First-principles data

r2SCAN+rVV10 predicts that Na2MnTe3 in C2/m has a plasma energy of 0.99 eV, an rms Fermi velocity ⟨v_F²⟩^(1/2) of 2.23 ×10⁵ m/s, a product of resistivity and mean free path of 117 ×10⁻¹⁶ Ω m², a min. plasma freq. of 0.77 eV, a max. plasma freq. of 1.13 eV and a resistivity × MFP along the best axis of 92.9 ×10⁻¹⁶ Ω m².
r2SCAN meta-GGA predicts that BaMgCu2 in P63/mmc has a plasma energy of 4.45 eV, an rms Fermi velocity ⟨v_F²⟩^(1/2) of 5.68 ×10⁵ m/s, a product of resistivity and mean free path of 15.5 ×10⁻¹⁶ Ω m², a min. plasma freq. of 3.40 eV, a max. plasma freq. of 4.89 eV and a resistivity × MFP along the best axis of 13.4 ×10⁻¹⁶ Ω m².
r2SCAN+rVV10 gives Ge2NOSr6 in P2_1/c a plasma energy of 2.11 eV, an rms Fermi velocity ⟨v_F²⟩^(1/2) of 2.72 ×10⁵ m/s, a product of resistivity and mean free path of 34.5 ×10⁻¹⁶ Ω m², a min. plasma freq. of 2.07 eV, a max. plasma freq. of 2.17 eV and a resistivity × MFP along the best axis of 33.2 ×10⁻¹⁶ Ω m².
r2SCAN meta-GGA gives MnFe2Pt in I4/mmm a plasma energy of 4.40 eV, an rms Fermi velocity ⟨v_F²⟩^(1/2) of 4.01 ×10⁵ m/s, a product of resistivity and mean free path of 11.9 ×10⁻¹⁶ Ω m², a min. plasma freq. of 4.04 eV, a max. plasma freq. of 4.57 eV and a resistivity × MFP along the best axis of 11.1 ×10⁻¹⁶ Ω m².
r2SCAN meta-GGA gives BCaPd3 in P2_1/m a plasma energy of 3.74 eV, an rms Fermi velocity ⟨v_F²⟩^(1/2) of 6.02 ×10⁵ m/s, a product of resistivity and mean free path of 22.7 ×10⁻¹⁶ Ω m², a min. plasma freq. of 2.93 eV, a max. plasma freq. of 4.18 eV and a resistivity × MFP along the best axis of 19.1 ×10⁻¹⁶ Ω m².
r2SCAN meta-GGA gives PPd2 in Fm-3m a plasma energy of 6.79 eV, an rms Fermi velocity ⟨v_F²⟩^(1/2) of 6.58 ×10⁵ m/s and a product of resistivity and mean free path of 7.21 ×10⁻¹⁶ Ω m².
r2SCAN meta-GGA gives AgPd3Sc4 in P4/mmm a plasma energy of 5.49 eV, an rms Fermi velocity ⟨v_F²⟩^(1/2) of 5.93 ×10⁵ m/s, a product of resistivity and mean free path of 9.99 ×10⁻¹⁶ Ω m², a min. plasma freq. of 4.09 eV, a max. plasma freq. of 6.07 eV and a resistivity × MFP along the best axis of 8.39 ×10⁻¹⁶ Ω m².
r2SCAN+rVV10 gives NOSn2Sr6 in Fm-3m a plasma energy of 2.50 eV, an rms Fermi velocity ⟨v_F²⟩^(1/2) of 3.58 ×10⁵ m/s and a product of resistivity and mean free path of 33.0 ×10⁻¹⁶ Ω m².
r2SCAN meta-GGA predicts that MgZr3Co2 in P4/mmm has a plasma energy of 2.62 eV, an rms Fermi velocity ⟨v_F²⟩^(1/2) of 2.90 ×10⁵ m/s, a product of resistivity and mean free path of 23.9 ×10⁻¹⁶ Ω m², a min. plasma freq. of 1.24 eV, a max. plasma freq. of 3.09 eV and a resistivity × MFP along the best axis of 17.8 ×10⁻¹⁶ Ω m².
r2SCAN meta-GGA predicts that MgScZnZr in P4mm has a plasma energy of 2.79 eV, an rms Fermi velocity ⟨v_F²⟩^(1/2) of 3.57 ×10⁵ m/s, a product of resistivity and mean free path of 23.6 ×10⁻¹⁶ Ω m², a min. plasma freq. of 2.58 eV, a max. plasma freq. of 3.17 eV and a resistivity × MFP along the best axis of 17.9 ×10⁻¹⁶ Ω m².
r2SCAN meta-GGA gives Cu4Zn5 in I4/mmm a plasma energy of 8.82 eV, an rms Fermi velocity ⟨v_F²⟩^(1/2) of 12.5 ×10⁵ m/s, a product of resistivity and mean free path of 8.26 ×10⁻¹⁶ Ω m², a min. plasma freq. of 8.61 eV, a max. plasma freq. of 8.92 eV and a resistivity × MFP along the best axis of 8.16 ×10⁻¹⁶ Ω m².
r2SCAN+rVV10 predicts that Cl6Rb2Rh in Fm-3m has a plasma energy of 1.24 eV, an rms Fermi velocity ⟨v_F²⟩^(1/2) of 1.45 ×10⁵ m/s, a product of resistivity and mean free path of 47.2 ×10⁻¹⁶ Ω m² and a transport spin polarization Pt of -100 %.
r2SCAN meta-GGA gives NiRh5Ga6 in C2/m a plasma energy of 4.67 eV, an rms Fermi velocity ⟨v_F²⟩^(1/2) of 6.20 ×10⁵ m/s, a product of resistivity and mean free path of 15.7 ×10⁻¹⁶ Ω m², a min. plasma freq. of 4.10 eV, a max. plasma freq. of 5.41 eV and a resistivity × MFP along the best axis of 11.6 ×10⁻¹⁶ Ω m².
r2SCAN meta-GGA gives Al5MgSc6 in Cmmm a plasma energy of 3.08 eV, an rms Fermi velocity ⟨v_F²⟩^(1/2) of 4.13 ×10⁵ m/s, a product of resistivity and mean free path of 22.4 ×10⁻¹⁶ Ω m², a min. plasma freq. of 2.76 eV, a max. plasma freq. of 3.33 eV and a resistivity × MFP along the best axis of 19.9 ×10⁻¹⁶ Ω m².
Experiment gives Pd (Fm-3m) a plasma energy of 6.5 eV (crystalline, Drude fit). r2SCAN meta-GGA gives dhcp Pd a plasma energy of 6.05 eV, an rms Fermi velocity ⟨v_F²⟩^(1/2) of 3.94 ×10⁵ m/s, a product of resistivity and mean free path of 6.85 ×10⁻¹⁶ Ω m², a min. plasma freq. of 5.42 eV, a max. plasma freq. of 6.34 eV and a resistivity × MFP along the best axis of 6.32 ×10⁻¹⁶ Ω m².
r2SCAN meta-GGA predicts that LaMgZr2 in P4mm has a plasma energy of 3.16 eV, an rms Fermi velocity ⟨v_F²⟩^(1/2) of 2.91 ×10⁵ m/s, a product of resistivity and mean free path of 16.2 ×10⁻¹⁶ Ω m², a min. plasma freq. of 2.47 eV, a max. plasma freq. of 3.46 eV and a resistivity × MFP along the best axis of 13.4 ×10⁻¹⁶ Ω m².
r2SCAN meta-GGA gives Cu3O4S4Y4 in I-42m a plasma energy of 1.49 eV, an rms Fermi velocity ⟨v_F²⟩^(1/2) of 1.83 ×10⁵ m/s, a product of resistivity and mean free path of 42.4 ×10⁻¹⁶ Ω m², a min. plasma freq. of 0.84 eV, a max. plasma freq. of 1.73 eV and a resistivity × MFP along the best axis of 31.2 ×10⁻¹⁶ Ω m².
r2SCAN meta-GGA gives SrMgPd2Ga2 in P-3m1 a plasma energy of 5.54 eV, an rms Fermi velocity ⟨v_F²⟩^(1/2) of 7.17 ×10⁵ m/s, a product of resistivity and mean free path of 12.8 ×10⁻¹⁶ Ω m², a min. plasma freq. of 2.97 eV, a max. plasma freq. of 6.45 eV and a resistivity × MFP along the best axis of 9.99 ×10⁻¹⁶ Ω m².
r2SCAN meta-GGA gives Au2Ge3 in P6_3/mmc a plasma energy of 5.84 eV, an rms Fermi velocity ⟨v_F²⟩^(1/2) of 8.45 ×10⁵ m/s, a product of resistivity and mean free path of 12.8 ×10⁻¹⁶ Ω m², a min. plasma freq. of 5.76 eV, a max. plasma freq. of 5.89 eV and a resistivity × MFP along the best axis of 12.6 ×10⁻¹⁶ Ω m².
r2SCAN meta-GGA gives Y8CuAl2 in C2/m a plasma energy of 1.69 eV, an rms Fermi velocity ⟨v_F²⟩^(1/2) of 1.88 ×10⁵ m/s, a product of resistivity and mean free path of 35.5 ×10⁻¹⁶ Ω m², a min. plasma freq. of 1.43 eV, a max. plasma freq. of 1.87 eV and a resistivity × MFP along the best axis of 29.7 ×10⁻¹⁶ Ω m².
r2SCAN meta-GGA predicts that O6PdTeTl in P-31c has a plasma energy of 2.02 eV, an rms Fermi velocity ⟨v_F²⟩^(1/2) of 2.27 ×10⁵ m/s, a product of resistivity and mean free path of 30.2 ×10⁻¹⁶ Ω m², a min. plasma freq. of 1.88 eV, a max. plasma freq. of 2.09 eV and a resistivity × MFP along the best axis of 28.1 ×10⁻¹⁶ Ω m².
r2SCAN meta-GGA predicts that Ge5Ir2La5 in C2/m has a plasma energy of 2.38 eV, an rms Fermi velocity ⟨v_F²⟩^(1/2) of 3.38 ×10⁵ m/s, a product of resistivity and mean free path of 31.4 ×10⁻¹⁶ Ω m², a min. plasma freq. of 1.80 eV, a max. plasma freq. of 2.88 eV and a resistivity × MFP along the best axis of 22.7 ×10⁻¹⁶ Ω m².
r2SCAN meta-GGA predicts that As4Mn3Ni in P2/m has a plasma energy of 4.56 eV, an rms Fermi velocity ⟨v_F²⟩^(1/2) of 4.64 ×10⁵ m/s, a product of resistivity and mean free path of 12.7 ×10⁻¹⁶ Ω m², a min. plasma freq. of 4.37 eV, a max. plasma freq. of 4.66 eV and a resistivity × MFP along the best axis of 12.0 ×10⁻¹⁶ Ω m².
r2SCAN meta-GGA predicts that Pd2Pt3Rh3 in C2/m has a plasma energy of 5.71 eV, an rms Fermi velocity ⟨v_F²⟩^(1/2) of 3.57 ×10⁵ m/s, a product of resistivity and mean free path of 6.24 ×10⁻¹⁶ Ω m², a min. plasma freq. of 5.34 eV, a max. plasma freq. of 6.07 eV and a resistivity × MFP along the best axis of 5.73 ×10⁻¹⁶ Ω m².